Na2[B(OH)4]Cl (space group P4/nmm), temp. 300 K by r²SCAN → phonon frequency at which cumulative κ_lat reaches 50% of the total 79 cm^-1
SrCo3(PO4)3 (space group Imma), temp. 600 K by r²SCAN+U → phonon frequency at which cumulative κ_lat reaches 50% of the total 63 cm^-1, phonon frequency at which cumulative κ_lat reaches 90% of the total 235 cm^-1
Rb4La3YS8 (space group R-3m), at 600 K by r²SCAN+rVV10 → phonon frequency at which cumulative κ_lat reaches 50% of the total 41 cm^-1, phonon frequency at which cumulative κ_lat reaches 90% of the total 95 cm^-1
Cs2AlP3O10 (space group P2_1/c), temp. 600 K by r²SCAN → phonon frequency at which cumulative κ_lat reaches 50% of the total 42 cm^-1, phonon frequency at which cumulative κ_lat reaches 90% of the total 469 cm^-1